cubic CrN, Pd_Cr defect, 1 in 16
functional: HISS
remark: not the ground state; doubtful
net spin moment of the cell: 46 μB

Heusler ScCo₂Sn
functional: DFT (r2SCAN)
strongest Raman line: 187 cm-1

ZnSe in R3m
functional: DFT (r2SCAN)
hole mass (in the ab plane): 0.87 m_e
hole mass (along c): 1.2 m_e
experiment: ZnSe (phase not stated): hole mass = 0.6 m_e (300 K, zincblende and wurtzite not distinguished)

SrCoGe2O6 in C2/c
functional: r²SCAN+U
Neel temperature: 11 K
mean field temperature: 15 K
Curie Weiss temperature: -11 K
magnon bandwidth: 3.1 meV
fastest magnon speed: 1.7 km/s
slowest magnon speed: 0.61 km/s

KPbCrF6 in P-31c
functional: r²SCAN+U shifted to the HSE06 gap
onset of direct absorption at 1 per μm: 5.31 eV
computed onset above band gap: 0.23 eV
onset of direct absorption at 10 per μm: 6.80 eV
direct absorption at 589 nm: 0.00 per μm
efficiency of an ideal solar cell 0.5 μm thick by direct absorption: 0.0 %

KNaSe₃ in Cmc2₁
functional: r²SCAN+rVV10
electron mass (along a): 0.26 m_e
electron mass (along c): 0.74 m_e

In₄SnPb₃ in C222
functional: MACE-MPA-0 (machine-learned potential)
volume: 29.2 Å³/atom

Ti₃GaN in Cmcm
functional: DFT (r2SCAN)
plasma energy: 3.7 eV
root mean square Fermi speed: 0.36 ×10⁶ m/s
states of both spins at Fermi level: 0.56 per eV per atom
electron phonon coupling lambda: 0.37
transport electron phonon coupling: 0.40
phonon energy below which half of the transport coupling lies: 29 meV

C18H32CdN6O8 in C2, O vacancy, site 4c at 0.04 0.62 0.17, in equilibrium with the phases into which the crystal would decompose
functional: r²SCAN+rVV10 with HSE06 band edges
formation energy with Fermi level at valence band top (charge +2): -0.39 eV
formation energy with Fermi level at valence band top (charge +1): 0.01 eV
formation energy with Fermi level at valence band top (charge 0): 1.95 eV
formation energy with Fermi level at valence band top (charge -1): 7.53 eV

Na2AgAlAs2 in Ibam
functional: DFT (r2SCAN)
electron density of states mass: 0.13 m_e
effective density of conduction states at 300 K: 1.2e+18 per cm³
distance to the next conduction band: 0.75 eV
hole mass: 0.32 m_e
hole density of states mass: 0.48 m_e
effective density of valence states at 300 K: 8.4e+18 per cm³

Ti₃GeO₈ in C222, Sb_Ge defect
functional: hybrid DFT (HSE06)
remark: further charges may be stable
transition level above valence band (+1/0): 3.95 eV
transition level below conduction band (+1/0): 0.02 eV

Mn₂TiS₆ in P3̄m1
functional: r²SCAN+rVV10 shifted to the HSE06 gap
computed onset above band gap: 0.52 eV
onset of direct absorption at 10 per μm: 1.34 eV
direct absorption at 589 nm: 47 per μm
efficiency of an ideal solar cell 0.5 μm thick by direct absorption: 9.0 %

Mg6RhZn in I4/mmm
functional: DFT (r2SCAN)
unscreened plasma energy of free electrons: 6.02 eV
least unscreened plasma energy over polarisations: 4.63 eV
lowest plasmon: 11.93 eV
plasmonic quality −ε1/ε2 at 633 nm: 0.61
sunlight absorbed by an opaque piece: 26 %
daylight through a 10 nm film: 19 %

LiMgAlH₆ in P321, at 600 K
functional: DFT (r2SCAN)
cubic forces at classical thermal displacements percent of harmonic: 28
four phonon percent of heat carrying phonons scattering: 10
tunnelling percent of conductivity: 16

Ni(VO)2(PO4)2 in P21/c
functional: hybrid DFT (HSE06)
computed band gap: 3.32 eV

Li₉Co₇O₁₆ in P1̄
functional: r²SCAN+U
computed least direct gap: 1.10 eV

C₂₀H₁₆Br₂ in P1̄, -0.8% biaxial strain in the (001) plane
functional: r²SCAN+D3(BJ)
energy relative to the unstrained cell: 0.106 meV/atom
mean in-plane stress, positive in tension: -0.191 GPa

BaAg₃Ga in Fmm2
functional: DFT (r2SCAN)
field gradient Vzz (Ba): -2.64 ×10²¹ V/m²
field gradient's asymmetry (Ba): 0.14
quadrupole coupling size (Ba): 15.0 MHz
highest NQR line (Ba): 7.54 MHz
field gradient Vzz (Ga): 1.11 ×10²¹ V/m²
field gradient's asymmetry (Ga): 0.14

Ir2InB in Cmcm, +1% uniaxial strain along [010], other dimensions held
functional: DFT (r2SCAN)
mean distance to the nearest neighbour: 2.371 Å
shortest distance from In to its first shell of neighbours: 2.887 Å
longest distance from In to its first shell of neighbours: 2.963 Å

TiVInC in P3̄m1
functional: DFT (r2SCAN)
field gradient Vzz (Ti): 3.32 ×10²¹ V/m²
field gradient's asymmetry (Ti): 0.00
quadrupole coupling size (Ti): 19.8 MHz
highest NQR line (Ti): 4.25 MHz
field gradient Vzz (V): 0.76 ×10²¹ V/m²
field gradient's asymmetry (V): 0.00

ordered In₀.₇₅Al₀.₂₅P₀.₅Sb₀.₅ in Pmm2
functional: DFT (PBEsol)
remark: without LO-TO splitting
highest zone-center phonon frequency: 349 cm-1

ordered Li₃As₀.₅P₀.₅ in P6̄m2
functional: DFT (PBEsol)
volume: 15.0 Å³/atom

Ti₄PdAg in P4/mmm
functional: DFT (r2SCAN)
interband ε2 (0.5 eV): 57
interband ε2 (0.75 eV): 36
interband ε2 (1 eV): 31
interband ε2 (1.25 eV): 27
interband ε2 (1.5 eV): 34
interband ε2 (2 eV): 31

corundum-type Mg4Ta2O9 in P-3c1, Li on Mg's site, site 4d at 1/3 2/3 0.31, in the growth that favours it most
functional: r²SCAN with HSE06 band edges
formation energy with Fermi level at valence band top (charge +1): 1.46 eV
formation energy with Fermi level at valence band top (charge 0): 1.68 eV
formation energy with Fermi level at valence band top (charge -1): 3.12 eV

Sn2SeTe in Pmn21
functional: r²SCAN+rVV10
volume: 29.8 Å³/atom

IrPdSi₂ in Pmc2₁, (110) slab, 9.0 Å film
functional: BEEF-vdW
density of states within about 0.2 eV of the Fermi level: 0.410 states/eV per atom

Pb2CdSeTe2 in P3m1, (11-20) surface, 8.7 Å film
functional: hybrid DFT (HSE06)
surface electron affinity: 3.68 eV

Rb₂LiAsO₄ in Cmc2₁
functional: DFT (r2SCAN)
hole mass (along a): 2.3 m_e
hole mass (along c): 7.6 m_e
hole mass (along b): 49 m_e

CuNiRhS4 in Imma
functional: DFT (r2SCAN)
mean Bader charge (Cu): 0.61 e
mean Bader charge (Ni): 0.77 e
mean Bader charge (Rh): 0.64 e
mean Bader charge (S): -0.50 e

ordered Hf₀.₃₇₅Zr₀.₆₂₅N in R3̄m
functional: DFT (r2SCAN)
absorption of a small sphere in water (400 to 700 nm): 69 μm²/μm³
absorption of a small sphere in water (700 to 1350 nm): 0.68 μm²/μm³

Fe₃AsN in I4/mcm
functional: DFT (r2SCAN)
volume: 11.9 Å³/atom

Y₂ScZn₆Al₆ in Fmmm, -1.2% uniaxial strain along [001]
functional: DFT (PBEsol)
density of states within about 0.4 eV of the Fermi level: 0.282 states/eV per atom
energy relative to the unstrained cell: 1.243 meV/atom
uniaxial stress, positive in tension: -1.915 GPa